Simulation summary

1. Si16Sb2As36Te9 (P-3, No. 147), spin-restricted: r2SCAN+rVV10 ρ 4.67 g/cc, cohesive energy E_c 3.45 eV per atom
2. AgRhP2Se6 (P-31c, No. 163): r2SCAN+rVV10 ρ 5.37 g/cc, formation energy ΔE_cp relative to the most competing phases 34 meV per atom, cohesive energy E_c 3.49 eV per atom
3. TeO2 (P21): r2SCAN, of the electrons alone n_max − n_min 0.265, refractive index 2.139; vs experiment: TeO2 (phase not stated): refractive index 2.35 (visible); TeO2 (tellurite, Pbca): size of the birefringence 0.35 (single crystal, at 671 nm)
4. InGaAl2N4 (I-42m, No. 121): DFT (LDA) atomic volume 11.6 Å^3/atom
5. SnGe2 (P3m1, No. 156), neutral germanium vacancy (next to 4 Ge), 24-atom simulation cell, Ge-rich chemical potentials: DFT (PBEsol) (remark: doubtful: it includes the strain energy of another functional's geometry) defect formation energy 1.76 eV
6. TlMgVO4 (R3, No. 146): DFT (r2SCAN) ρ 4.52 g/cc, cohesive energy E_c 5.19 eV per atom
7. rock-salt PbSe (Fm-3m, No. 225): TPSS (remark: without LO-TO splitting) highest-frequency Γ mode without LO–TO splitting 54 1/cm; vs experiment: zone-centre TO phonon 44 cm⁻¹ (300 K)
8. Rh2CdSn (Fm-3m, No. 225): DFT (r2SCAN) ρ 11.12 g/cc, cohesive energy E_c 4.19 eV per atom, DOS at the Fermi level 0.72 per eV per atom
9. Pb2SnTeSe2 (P-3m1, No. 164): r2SCAN, of the electrons alone, at long wavelengths n_max − n_min 0.023, refractive index 4.962
10. ZnGeBr6 (R3, No. 146): PBEsol+D3 calculated E_gap 1.19 eV
11. Na2BiRuO6 (R-3, No. 148): DFT (r2SCAN) magnetization M 0.30 Bohr magnetons per atom
12. TaZr2TiN4 (P4/mmm, No. 123): PET-OMat-S (machine-learned potential) ΔH_f -1.55 eV per atom
13. HfNiSi (F-43m, No. 216): DFT (PBEsol) (remark: doubtful) ε_∞ (isotropic average) 19.63, polarization-averaged long-wavelength refractive index 4.431
14. SrNb2O6 (P21, No. 4): DFT (r2SCAN) magnetization M 0.00 Bohr magnetons per atom
15. YScGaN3 (P3m1): PET-MAD-S 1.6 (machine-learned potential) lowest optical-branch frequency at the BZ center (negative for an imaginary mode) 88.93 1/cm
16. Li3NbO4 (C2, No. 5): at 0 K, r2SCAN maximum clamped Pockels coefficient r^S 75.88 pm/V, highest clamped EO figure of merit n³r 690.3 pm/V, clamped n³r/ε in the optimal direction (ε parallel to the applied field) 6.77 pm/V
17. CdSO4·H2O (P21/c): r2SCAN+rVV10 magnetization M 0.00 Bohr magnetons per atom
18. ZnAs (Pbca): DFT (r2SCAN) magnetization M 0.00 Bohr magnetons per atom
19. La3B2N3 (Cm, No. 8): DFT (r2SCAN) magnetization M 0.00 Bohr magnetons per atom
20. InTe (R3m, No. 160), sheet, 1L: PBE+D3(BJ) energy of cleavage 0.31 J m-2
21. Mn3AsS2 (Immm, No. 71): DFT (r2SCAN) magnetization M 0.00 Bohr magnetons per atom
22. Heusler LiNi2Ge: phonons alone in r2SCAN, at 300 K r2SCAN electron mean free path at 300 K 10.0 nm
23. ZnNi3CoO4(PO4) (Cm): DFT (r2SCAN) exchange splitting of the conduction band minimum 1.27 eV
24. W5S6Se4 (Cm), sheet, 1 layer: PBE+D3(BJ) energy of cleavage 0.54 J m-2